Computed values

Calculations on tetragonal TbRu2Si2 (I4/mmm, tetragonal) with DFT (r2SCAN) yield a conventional cell volume (10 atoms) of 165.7 Å³. With DFT (r2SCAN), we obtain for tetragonal TiFeRh4Zn2 (P4/mmm, tetragonal) a conventional cell volume (8 atoms) of 108.2 Å³. Calculations on triclinic Cd3(BO3)2 (P-1, triclinic) with DFT (r2SCAN) yield a conventional cell volume of 269.1 Å³ and a number of formula units Z of 2. With r²SCAN+rVV10, we obtain for monoclinic Cd2Ge2Sb3P (C2, monoclinic) a conventional cell volume of 457.4 Å³ and a number of atoms in the cell of 16. With DFT (r2SCAN), we obtain for monoclinic ordered Mo0.5W0.5Pt (C2/m, monoclinic) a conventional cell volume (16 atoms) of 243.8 Å³. With DFT (PBEsol), we obtain for tetragonal CaTiNbIr2 (I-4m2, tetragonal) a conventional cell volume of 196.4 Å³ and a number of atoms in the cell of 10. With DFT (r2SCAN), we obtain for hexagonal CaThF6 (P-6, hexagonal) a conventional cell volume (Z = 1) of 118.6 Å³ and a volume per atom of 14.83 Å³. With vdW-DF-cx, we obtain for rhombohedral CrO2 (R3m, rhombohedral) a conventional cell volume (hexagonal axes, 9 atoms) of 84.55 Å³. Calculations on tetragonal CoNiAs (P4/nmm, tetragonal) with hybrid DFT (HSE06) yield a conventional cell volume of 71.84 Å³ and a number of formula units Z of 2. With SevenNet-0+D3(BJ) (machine-learned potential), we obtain for trigonal BeS (P-3m1, trigonal) a conventional cell volume (4 atoms) of 64.00 Å³. Calculations on trigonal BaEuIrZn6 (P3m1, trigonal) with HISS yield a conventional cell volume (Z = 1) of 190.5 Å³ and a volume per atom of 21.16 Å³. With optB88-vdW, we obtain for Ca3GeN3 (R-3) a conventional cell volume (hexagonal axes, Z = 6) of 688.0 Å³. Calculations on tetragonal TlGaTe2 (I4/mcm, tetragonal) with PET-MAD-S 1.6 (machine-learned potential) yield a conventional cell volume (Z = 4) of 507.3 Å³. Calculations on Ti3Ta2Mn3 (Immm) with DFT (r2SCAN) yield a conventional cell volume (Z = 2) of 247.5 Å³ and a volume per atom of 15.47 Å³. With MACE-MPA-0 (machine-learned potential), we obtain for trigonal TaNb3V2N6 (P3m1, trigonal) a conventional cell volume of 123.0 Å³ and a number of formula units Z of 1. Calculations on TiWAl4 (F222) with MACE-MPA-0 (machine-learned potential) yield a conventional cell volume (Z = 4) of 375.2 Å³. Calculations on tetragonal PdAuIn2 (P4/mmm, tetragonal) with DFT (PBEsol) yield a conventional cell volume of 73.29 Å³ and a number of atoms in the cell of 4. With DFT (PBE), we obtain for pyrite-type SiO2 (Pa-3, cubic) a conventional cell volume of 90.36 Å³ and a number of atoms in the cell of 12. With DFT (r2SCAN), we obtain for orthorhombic Co2Ni4Si3 (Pnma, orthorhombic) a conventional cell volume (Z = 4) of 379.1 Å³. With DFT (r2SCAN), we obtain for orthorhombic CeIrSb (Pnma, orthorhombic) a conventional cell volume of 268.9 Å³ and a number of atoms in the cell of 12. Calculations on orthorhombic Ba2Zn3 (Immm, orthorhombic) with DFT (r2SCAN) yield a conventional cell volume (Z = 2) of 297.7 Å³. With DFT (r2SCAN), we obtain for Ti2Cd (C2/m) a conventional cell volume of 108.9 Å³ and a number of formula units Z of 2. Calculations on CsLuHf2O6 (P-3m1) with HSEsol yield a conventional cell volume of 134.2 Å³, a number of atoms in the cell of 10 and a volume per atom of 13.42 Å³. With DFT (r2SCAN), we obtain for hexagonal BiN (P6_3mc, hexagonal) a conventional cell volume of 83.92 Å³ and a number of atoms in the cell of 4. Calculations on CoAu2Ag (C2/m) with EAM (force field) yield a conventional cell volume (Z = 2) of 123.8 Å³. With GFN1-xTB (tight binding), we obtain for monoclinic ordered GaP0.5As0.5 (Cm, monoclinic) a conventional cell volume (16 atoms) of 370.7 Å³. Calculations on tetragonal Rb2AgSbCl6 (I4/m, tetragonal) with r²SCAN+rVV10 yield a conventional cell volume (Z = 2) of 573.8 Å³. With hybrid DFT (HSE06), we obtain for orthorhombic K2PdAs2 (Cmcm, orthorhombic) a conventional cell volume of 574.6 Å³ and a number of atoms in the cell of 20. With hybrid DFT (HSE06), we obtain for trigonal SrBeSbH (P3m1, trigonal) a conventional cell volume (Z = 1) of 75.98 Å³. With DFT (r2SCAN), we obtain for orthorhombic Co2RuO4 (Imma, orthorhombic) a conventional cell volume (28 atoms) of 280.0 Å³. Calculations on orthorhombic Ba6Zn2CdIn3 (Immm, orthorhombic) with hybrid DFT (HSE06) yield a conventional cell volume (Z = 2) of 907.8 Å³. Calculations on Ga2O3 (Pbca) with DFT (r2SCAN) yield a conventional cell volume of 380.8 Å³, a number of atoms in the cell of 40 and a volume per atom of 9.519 Å³.